First-principles data

Calculations on Y₂Co₂Te (P6₃/mmc) with DFT-r2SCAN yield a normalized volume derivative of the magnetic moment, (V/M)(dM/dV) of 0.82 and a bulk modulus (K) of 81.8 GPa.

Calculations on Sc₂CrSi₂ (C2/m) with DFT-r2SCAN yield a normalized volume derivative of the magnetic moment, (V/M)(dM/dV) of 1.04 and a bulk modulus (K) of 100 GPa.

Calculations on ScFe₄Si₂ (Pnnm) with DFT-r2SCAN yield a normalized volume derivative of the magnetic moment, (V/M)(dM/dV) of 1.21 and a bulk modulus (K) of 139 GPa.

Calculations on VFe₂Al₅ (I4/mmm) with DFT-r2SCAN yield a normalized volume derivative of the magnetic moment, (V/M)(dM/dV) of 1.11 and a bulk modulus (K) of 133 GPa.

With DFT-r2SCAN, we obtain for SrZn₂F₇ (Cmmm) a normalized volume derivative of the magnetic moment, (V/M)(dM/dV) of 0.08 and a bulk modulus (K) of 83.2 GPa.

Calculations on CoNi₂ (P3̄m1) with DFT-r2SCAN yield a normalized volume derivative of the magnetic moment, (V/M)(dM/dV) of 0.49 and a bulk modulus (K) of 221 GPa.

Calculations on Zr₃NbFe₈ (R3m) with DFT-r2SCAN yield a normalized volume derivative of the magnetic moment, (V/M)(dM/dV) of 1.23 and a bulk modulus (K) of 144 GPa.

With DFT-r2SCAN, we obtain for V2Pd6Au (C2/m) a normalized volume derivative of the magnetic moment, (V/M)(dM/dV) of 1.70 and a bulk modulus (K) of 172 GPa.

With r2SCAN+U, we obtain for Cr₃O₅ (C2/c) a normalized volume derivative of the magnetic moment, (V/M)(dM/dV) of 0.39 and a bulk modulus (K) of 212 GPa.

With r2SCAN+rVV10, we obtain for Rh₂VTe₆ (C2/m) a normalized volume derivative of the magnetic moment, (V/M)(dM/dV) of 0.41 and a bulk modulus (K) of 35.7 GPa.

Calculations on TaMnFeSn (F-43m) with DFT-r2SCAN yield a normalized volume derivative of the magnetic moment, (V/M)(dM/dV) of 1.61 and a bulk modulus (K) of 144 GPa.

Calculations on Ti₃AuO (Pm3̄m) with DFT-r2SCAN yield a normalized volume derivative of the magnetic moment, (V/M)(dM/dV) of 2.44 and a bulk modulus (K) of 175 GPa.

With r2SCAN+U, we obtain for Sr₂YMn₃O₈ (P4/mmm) a normalized volume derivative of the magnetic moment, (V/M)(dM/dV) of 0.29 and a bulk modulus (K) of 139 GPa.

Calculations on FePt3 (I4/mmm) with DFT-r2SCAN yield a normalized volume derivative of the magnetic moment, (V/M)(dM/dV) of 0.41 and a bulk modulus (K) of 243 GPa.

Calculations on NbCoRhPt (Pmmm) with DFT-r2SCAN yield a normalized volume derivative of the magnetic moment, (V/M)(dM/dV) of 1.67 and a bulk modulus (K) of 244 GPa.

With DFT-r2SCAN, we obtain for Fe₂Zn₃ (I4/mmm) a normalized volume derivative of the magnetic moment, (V/M)(dM/dV) of 0.64 and a bulk modulus (K) of 124 GPa.